Simulation summary

* tetragonal CaLaPt in No. 123: DFT-r2SCAN G-modulus 20.8 GPa, Young's modulus E 54.9 GPa, Poisson's ratio σ 0.32, volumetric mass density 6.22 g/cm^3, bulk modulus 50.4 GPa, universal anisotropy index A^U 0.95
* trigonal CsAgPbF6 in No. 149: DFT-r2SCAN electric field gradient V_zz at Pb 2.30 ×10²¹ V/m², (V_xx − V_yy)/V_zz at the Pb site 0.00, electric field gradient V_zz at F 12.4 ×10²¹ V/m², (V_xx − V_yy)/V_zz at the F site 0.28
* rhombohedral Na8Si7O18 in No. 166, oxygen-site vacancy, Wyckoff position 18h (0.08, 0.92, 0.09): DD-RSH-CAM (remark: The perfect crystal gains by a distortion that a defect or a carrier set off in another calculation, so it is probably unstable at 0 K, and these numbers are for the undistorted form) charge-state transition level (−1/−2) referenced to the VBM 9.02 eV, charge-state transition level (−1/−2) under the CBM 0.22 eV
* tetragonal Ti3Ni2 in No. 123, (110) face, slab thickness = 8.4 Å: r²SCAN+rVV10 density of electronic states g(E) within roughly 0.2 eV on either side of the Fermi level 0.854 states/eV per atom
* CsTbSiS4 in P212121, at 600 K: r²SCAN+rVV10 a-axis lattice thermal conductivity 0.58 W/mK, b-axis lattice thermal conductivity 0.85 W/mK, c-axis phonon thermal conductivity k_ph 0.31 W/mK
* monoclinic Pd8Zn2P in No. 12: BEEF-vdW theoretical band gap 0.00 eV
* tetragonal MnOs2Al3Ge2 in No. 123, (110) face: DFT-r2SCAN workfunction 4.61 eV
* K2Tl2CdCl6 in C2/m: r²SCAN+rVV10 volume per atom 30.9 Å³ per atom
* cubic CoIr7 in No. 225, neutral iridium-site vacancy, 24d site (0, 0.25, 0.25), Ir-rich conditions: DFT-r2SCAN formation energy of the unrelaxed defect 2.20 eV, change in net magnetic moment 0.3 Bohr magnetons
* monoclinic VS2Cl2 in No. 12: r²SCAN+rVV10 V 3d orbital occupancy per atom 3.7, occupied V 3d band center relative to the valence band maximum -2.02 eV, S 3p orbital occupancy per atom 4.1, Cl 3p orbital occupancy per atom 5.4, occupied Cl 3p band center relative to the valence band maximum -2.89 eV
* rhombohedral NbPdS2 in No. 166: DFT-HSE06 theoretical band gap 0.00 eV
* Sr2IrZn in R3m: r²SCAN+rVV10 electric field gradient V_zz at Zn 9.12 ×10²¹ V/m², (V_xx − V_yy)/V_zz at the Zn site 0.00, absolute value of eQV_zz/h at the zinc nucleus 26.9 MHz, highest NQR transition frequency for Zn 8.07 MHz
* hexagonal W2MoSe6 in No. 187, hydrogen interstitial: r²SCAN+rVV10 with HSE06 band edges free-to-bound emission linewidth at 300 K (hole capture in charge state 0) 0.23 eV
* orthorhombic PbB5O7F3 in No. 36: DFT-r2SCAN E above hull 0.0 meV atom⁻¹, E_coh per atom 6.15 eV/atom, volumetric mass density 4.01 g/cm^3, SOC-corrected formation energy -2.608 eV/atom
* monoclinic Cu2HgGeTe3S in No. 8: DFT-HSE06 theoretical minimum direct band gap 0.49 eV, theoretical E_g (with SOC) 0.25 eV
* orthorhombic Ru4SiGe in No. 26: DFT-HSE06 volume per atom 13.2 Å³ per atom
* NdPdAs in P63/mmc: DFT-HSE06 intrinsic electrical conductivity in the a direction divided by the relaxation time at 300 K 91 ×10¹⁸ per Ω m s, intrinsic electrical conductivity in the a direction divided by the relaxation time at 600 K 96 ×10¹⁸ per Ω m s, intrinsic electrical conductivity in the a direction divided by the relaxation time at 900 K 110 ×10¹⁸ per Ω m s, undoped electrical conductivity over relaxation time along the c axis at 300 K 30 ×10¹⁸ per Ω m s, undoped electrical conductivity over relaxation time along the c axis at 600 K 35 ×10¹⁸ per Ω m s, undoped electrical conductivity over relaxation time along the c axis at 900 K 40 ×10¹⁸ per Ω m s
* monoclinic barium zirconium sulfide (BaZrS3) in No. 12: r²SCAN+rVV10 DOS effective mass m_d* of the conduction band 0.30 m0, N_C (300 K) 4.1e+18 per cm³, splitting between the lowest and second-lowest conduction bands 1.51 eV, m_h 0.72 m0, density of states effective mass of holes 2.2 m0, effective DOS N_v (T = 300 K) 8.3e+19 per cm³
* cubic MoP2O7 in No. 205: DFT-HSE06 theoretical band gap 1.71 eV
* tetragonal BeZnSn2As4 in No. 82, at a temperature of 300 K: DFT-r2SCAN median heat-carrier MFP 220 nm, median speed of heat-carrying phonons 2.2 km/s, median lifetime of the phonons responsible for heat conduction 79 ps
* Heusler MnCo2Ge, -1.6% (001) biaxial strain: PBEsol+DMFT maximum dynamically screened moment of a d shell in the paramagnetic state 3.364 Bohr magnetons, instantaneous d-shell moment (maximum over sites) 3.551 Bohr magnetons
* rhombohedral GeSbTe3 in No. 148: DFT-HSE06 theoretical band gap 0.54 eV
* rhombohedral Na4CrTi3S8 in No. 160: DFT-r2SCAN average electron effective mass 0.88 m0
* rhombohedral RbNF6 in No. 148: DFT-HSE06 theoretical minimum direct band gap 4.66 eV, theoretical E_g (with SOC) 4.62 eV
* monoclinic La3Pt2Sn4 in No. 12: DFT-r2SCAN C44 34.2 GPa, C55 35.2 GPa, C66 24.4 GPa, C15 -26.6 GPa, C25 -19.4 GPa, C35 -15.8 GPa
* orthorhombic Rb2CuAuF8 in No. 71: DFT-r2SCAN volume per atom 16.4 Å³ per atom
* MnRu2Sn in Fm-3m, (110) surface, 6.5 Å film: DFT-r2SCAN (remark: not the ground state) theoretical band gap 0.00 eV
* orthorhombic LuCoGe in No. 62: DFT-r2SCAN G-modulus 74.5 GPa, Young's modulus E 182 GPa, Poisson's ratio σ 0.22, volumetric mass density 10.2 g/cm^3, bulk modulus 107 GPa, universal anisotropy index A^U 0.24
* rhombohedral Lu6UO12: HSE06+BSE (remark: doubtful) lowest direct exciton binding energy 1.003 eV, RI at 589 nm (incl. excitons) 2.045
* triclinic H2S·2HF in No. 1: DFT-HSE06 theoretical minimum direct band gap 6.28 eV, theoretical E_g (with SOC) 6.28 eV
* amorphous La2O3, calcium interstitial, average over sites: DFT-HSE06 (remark: this method missed its lab check; a learned potential made the glass; only 1 of 4 sites gave a value) E_t − E_V, vertical transition 0 → +1 3.67 eV, E_c − E_vert(0→+1) 1.16 eV
* orthorhombic Sn4SSe3 in No. 47: SevenNet-0 (machine-learned potential) lowest optical phonon frequency at Γ (imaginary shown as negative) -109.5 cm-1